Calculated properties

Task: estimate the r2SCAN with HSE06 band edges result for substitutional potassium on the barium site (K_Ba) in Ba3Sc4O9 (space group No. 166) (crystallographic site 6c, frac. coords. [0, 0, 0.42]) (remark: further charges may be stable).
Answer: emission FWHM at 300 K for electron capture in charge state 0 0.71 eV